Computed values

| Formula | Symmetry | Case | Theory | Calculated direct gap E_g,dir [eV] |
|---|---|---|---|---|
| Sr2SH2 | P-3m1 | on the lattice of Ba2SH2 | HSE06 | 4.197 |